Calculated properties

Task: estimate the r²SCAN+U result for Na3NiSn3O8 in R-3m.
Answer: net magnetic moment 0.00 μB/formula unit

Q: What does r2SCAN give for AlHF2 in P1?
A: The magnetic moment per formula unit is 0.00 μB.

Q: What does r2SCAN give for KAcZr2O6 in Cm?
A: The total magnetization is 0.00 μB per formula unit.

Task: estimate the PBEsol result for IrPd3Al2Bi in P4/nmm.
Answer: net magnetic moment 0.00 μB per formula unit

Q: What does r²SCAN0 give for Ba24Sr7YbO32 in R3m?
A: The magnetic moment is 0.00 μB/formula unit.

Task: estimate the r2SCAN result for WMo2Te2O15 in P1.
Answer: total magnetic moment 0.00 μB per formula unit

Task: estimate the r2SCAN result for Co3Ni4H3 in R3.
Answer: total magnetization per formula unit 7.33 Bohr magnetons

Q: What does r2SCAN give for CuInO in P4/nmm?
A: The magnetic moment is 0.00 μB per formula unit.

Q: What does HSE06 give for La2CuN3 in Immm?
A: The total spin moment is 0.33 μB/formula unit.

Q: What does PBEsol give for Heusler Ni2HfAl?
A: The total spin moment is 0.00 μB/formula unit.

Q: What does rev-vdW-DF2 give for DyO(NO3) in Aem2 (remark: 4f moments left out)?
A: The magnetic moment per formula unit is 0.00 μB.

Task: estimate the r2SCAN result for ScZrCr4 in P-3m1.
Answer: net moment 0.00 μB/formula unit

Q: What does r2SCAN give for Al3S4Cl in C2?
A: The net moment per formula unit is 0.00 μB.

Task: estimate the PBE result for HfNiSb in Pnma.
Answer: total magnetic moment per formula unit 0.00 μB

Task: estimate the HSEsol result for CeRu2Si2 in I4/mmm (remark: in its own antiferromagnetic order).
Answer: magnetic moment 0.00 μB/formula unit

Q: What does r²SCAN+rVV10 give for CsCuSnS3 in Pm?
A: The total magnetic moment is 0.00 μB per formula unit.

Task: estimate the r2SCAN result for Hf2Si in I4/mcm.
Answer: magnetic moment 0.00 μB per formula unit

Task: estimate the HSE06+D3 result for Sb2OSeS in P21/m.
Answer: total magnetization 0.00 μB per formula unit

Q: What does r2SCAN give for Fe2Pt2PdNi3 in C2/m (remark: another spin order may be lower)?
A: The total magnetic moment is 10.19 μB per formula unit.

Task: estimate the PBEsol result for MnFe5 in Amm2.
Answer: net magnetic moment 0.10 μB/formula unit

Task: estimate the optB86b-vdW result for Pt3Bi4Te2 in P31m.
Answer: magnetic moment 0.00 μB per formula unit

Q: What does r²SCAN+U give for BaCuFeO3 in I4/mmm?
A: The magnetic moment per formula unit is 0.00 μB.

Task: estimate the r2SCAN result for NaScS2 in R-3m.
Answer: magnetic moment 0.00 μB per formula unit

Q: What does rVV10 give for V2S3Te in P3m1 (remark: another spin order may be lower)?
A: The total magnetization is 2.00 μB per formula unit.

Task: estimate the PBE result for Sr2ZnReO6 in I4/m.
Answer: total magnetization 1.0 μB per formula unit

Task: estimate the r2SCAN result for V3NiC in P21/m.
Answer: total spin moment 0.21 μB/formula unit

Task: estimate the r²SCAN+rVV10 result for ZrSnS in P4/nmm.
Answer: magnetic moment per formula unit 0.00 μB

Task: estimate the r²SCAN+rVV10 result for Ba2RuC18H18Cl6 in P-1.
Answer: total magnetic moment per formula unit 0.00 μB

Q: What does OFR2 give for NbVFe2 in P4/mmm?
A: The total spin moment per formula unit is 0.67 μB.

Task: estimate the PBEsol result for LaCoC in P42/mmc.
Answer: net moment per formula unit 0.00 μB

Task: estimate the r2SCAN result for Zr3B4Se in P-6m2.
Answer: total spin moment 0.00 μB/formula unit

Q: What does r2SCAN give for Cu2BeGeTe4 in I-4?
A: The net moment is 0.00 μB/formula unit.